{"formula": "Al3CuAs2S2", "sg": "#115", "xc": "r²SCAN", "unit cell volume [Å³]": 164.1, "number of atoms in the cell": 8}
{"formula": "Pt2CuAl2", "sg": "P3m1", "xc": "EAM (force field)", "unit cell volume [Å³]": 77.41, "number of formula units Z": 1, "volume per atom [Å³]": 15.48}
{"formula": "intermetallic TaRh4Al5", "sg": "#123", "xc": "r²SCAN", "unit cell volume (10 atoms) [Å³]": 138.7, "volume per atom [Å³]": 13.87}
{"formula": "magnesium tin phosphide (MgSnP14)", "sg": "#62", "xc": "r²SCAN", "unit cell volume (64 atoms) [Å³]": 1439}